Computed values

CaZr(SO4)3 [R3c] by r²SCAN (remark: signs depend on the cell's orientation) -> Pockels coefficient (r13) -1.80 pm/V, Pockels coefficient (r22) -1.30 pm/V, Pockels coefficient (r33) 1.10 pm/V, Pockels coefficient (r51) -0.63 pm/V
Ag2HgSiSe2S2 [C2] by r²SCAN (remark: signs depend on the cell's orientation) -> Pockels coefficient (r43) 11.8 pm/V, Pockels coefficient (r32) 11.7 pm/V, Pockels coefficient (r22) 6.98 pm/V, Pockels coefficient (r52) 4.33 pm/V, Pockels coefficient (r41) 3.30 pm/V, Pockels coefficient (r63) 3.30 pm/V
ordered CdSiAs₀.₅P₁.₅ [C2] by r²SCAN (remark: signs depend on the cell's orientation) -> Pockels coefficient (r63) -2.05 pm/V, Pockels coefficient (r22) -0.14 pm/V
Fe1 Ge1 Mn1 Ta1 [F4̄3m] by r²SCAN (remark: signs depend on the cell's orientation) -> Pockels coefficient (r41) -0.14 pm/V
CdS (cadmium sulphide) [P6₃mc] by r2SCAN and r2SCAN+rVV10 (remark: signs depend on the cell's orientation) -> Pockels coefficient (r33) -3.28 pm/V, Pockels coefficient (r13) 1.71 pm/V, Pockels coefficient (r51) 1.67 pm/V
HgBeS2 [I-42d] by r²SCAN (remark: signs depend on the cell's orientation) -> Pockels coefficient (r63) -11.4 pm/V, Pockels coefficient (r41) -4.33 pm/V
CaZn3F8 [Cm] by r²SCAN (remark: signs depend on the cell's orientation) -> Pockels coefficient (r33) 2.09 pm/V, Pockels coefficient (r11) -1.00 pm/V, Pockels coefficient (r53) -0.63 pm/V, Pockels coefficient (r62) 0.62 pm/V, Pockels coefficient (r31) -0.56 pm/V, Pockels coefficient (r51) 0.45 pm/V
Bi1 Rh1 Se1 [P2₁3] by r²SCAN (remark: signs depend on the cell's orientation) -> Pockels coefficient (r41) 1.48 pm/V
Ag3 F3 O3 W1 [R3] by r²SCAN (remark: signs depend on the cell's orientation) -> Pockels coefficient (r33) 7.06 pm/V, Pockels coefficient (r51) -3.59 pm/V, Pockels coefficient (r22) 2.38 pm/V, Pockels coefficient (r13) 1.47 pm/V, Pockels coefficient (r11) -0.70 pm/V, Pockels coefficient (r41) 0.62 pm/V
As2 Mg1 Sr2 [Cmc2₁] by r2SCAN and r2SCAN+rVV10 (remark: signs depend on the cell's orientation) -> Pockels coefficient (r23) 1.53 pm/V, Pockels coefficient (r42) 1.19 pm/V, Pockels coefficient (r33) -0.88 pm/V, Pockels coefficient (r13) 0.56 pm/V, Pockels coefficient (r51) 0.07 pm/V
genthelvite (Zn₄Be₃Si₃O₁₂S) by r²SCAN (remark: signs depend on the cell's orientation) -> Pockels coefficient (r41) 0.57 pm/V
Ag3VSe4 [P-43m] by r2SCAN and r2SCAN+rVV10 (remark: signs depend on the cell's orientation) -> Pockels coefficient (r41) -0.47 pm/V
CaYAlO₄ (CALYO) [I4mm] by r²SCAN (remark: signs depend on the cell's orientation) -> Pockels coefficient (r33) -2.80 pm/V, Pockels coefficient (r13) 0.67 pm/V, Pockels coefficient (r51) -0.41 pm/V
Ca2 La1 N4 V1 [Pmn2₁] by r²SCAN (remark: signs depend on the cell's orientation) -> Pockels coefficient (r33) -6.37 pm/V, Pockels coefficient (r23) 2.06 pm/V, Pockels coefficient (r13) 1.90 pm/V, Pockels coefficient (r51) 1.28 pm/V, Pockels coefficient (r42) 0.83 pm/V
rhombohedral perovskite cesium germanium triiodide by r2SCAN and r2SCAN+rVV10 (remark: signs depend on the cell's orientation) -> Pockels coefficient (r51) -44.7 pm/V, Pockels coefficient (r22) 28.4 pm/V, Pockels coefficient (r13) -24.0 pm/V, Pockels coefficient (r33) -23.0 pm/V
Sr4O(SeO3)Se2 [Pm] by r²SCAN (remark: signs depend on the cell's orientation) -> Pockels coefficient (r42) -2.72 pm/V, Pockels coefficient (r11) -1.97 pm/V, Pockels coefficient (r23) -1.36 pm/V, Pockels coefficient (r13) 0.56 pm/V, Pockels coefficient (r33) -0.47 pm/V, Pockels coefficient (r51) -0.40 pm/V
Ag1 In3 Se5 [P1] by r2SCAN and r2SCAN+rVV10 (remark: signs depend on the cell's orientation) -> Pockels coefficient (r62) -4.20 pm/V, Pockels coefficient (r21) -3.98 pm/V, Pockels coefficient (r53) 3.63 pm/V, Pockels coefficient (r41) 3.49 pm/V, Pockels coefficient (r63) 3.48 pm/V, Pockels coefficient (r31) 3.32 pm/V
wurtzite-stannite Ag₂ZnSiS₄ by r²SCAN (remark: signs depend on the cell's orientation) -> Pockels coefficient (r33) -2.72 pm/V, Pockels coefficient (r23) 1.58 pm/V, Pockels coefficient (r42) 1.23 pm/V, Pockels coefficient (r51) 1.22 pm/V, Pockels coefficient (r13) 0.68 pm/V
orthorhombic cadmium diphosphide by r²SCAN (remark: signs depend on the cell's orientation) -> Pockels coefficient (r42) 1.52 pm/V, Pockels coefficient (r33) 1.08 pm/V, Pockels coefficient (r23) 0.86 pm/V, Pockels coefficient (r51) -0.68 pm/V, Pockels coefficient (r13) -0.55 pm/V
P4 Pd1 Si3 [I4̄2m] by r²SCAN (remark: signs depend on the cell's orientation) -> Pockels coefficient (r41) 0.49 pm/V, Pockels coefficient (r63) -0.10 pm/V
Ca2YSbO6 [R3] by r²SCAN (remark: signs depend on the cell's orientation) -> Pockels coefficient (r33) 2.32 pm/V, Pockels coefficient (r22) -0.57 pm/V, Pockels coefficient (r41) 0.15 pm/V, Pockels coefficient (r11) 0.13 pm/V, Pockels coefficient (r51) -0.12 pm/V, Pockels coefficient (r13) 0.03 pm/V
As1 Be1 P1 Si1 [I2₁2₁2₁] by r²SCAN (remark: signs depend on the cell's orientation) -> Pockels coefficient (r63) -0.87 pm/V, Pockels coefficient (r41) -0.84 pm/V, Pockels coefficient (r52) -0.79 pm/V
Cu1 Ga1 S1 Se1 [I2₁2₁2₁] by r²SCAN (remark: signs depend on the cell's orientation) -> Pockels coefficient (r41) -2.68 pm/V, Pockels coefficient (r52) -2.54 pm/V, Pockels coefficient (r63) -2.41 pm/V
Cl1 Nb1 O8 Pb2 Se2 [P2₁] by r²SCAN (remark: signs depend on the cell's orientation) -> Pockels coefficient (r22) 7.32 pm/V, Pockels coefficient (r32) 2.44 pm/V, Pockels coefficient (r12) 1.67 pm/V, Pockels coefficient (r43) 1.03 pm/V, Pockels coefficient (r61) 0.78 pm/V, Pockels coefficient (r63) 0.69 pm/V
Cu1 S2 Y1 [P2₁2₁2₁] by r²SCAN (remark: signs depend on the cell's orientation) -> Pockels coefficient (r63) 2.07 pm/V, Pockels coefficient (r52) 1.65 pm/V, Pockels coefficient (r41) 0.69 pm/V
Al1 Cu1 Ge1 S4 [I4̄] by r²SCAN (remark: signs depend on the cell's orientation) -> Pockels coefficient (r63) -2.02 pm/V, Pockels coefficient (r41) -1.78 pm/V, Pockels coefficient (r13) -1.04 pm/V, Pockels coefficient (r51) -0.88 pm/V
BOF (boron oxyfluoride) [Cm] by r2SCAN and r2SCAN+rVV10 (remark: signs depend on the cell's orientation) -> Pockels coefficient (r42) 1.38 pm/V, Pockels coefficient (r62) 1.30 pm/V, Pockels coefficient (r31) -0.51 pm/V, Pockels coefficient (r21) 0.49 pm/V, Pockels coefficient (r23) 0.49 pm/V, Pockels coefficient (r53) -0.44 pm/V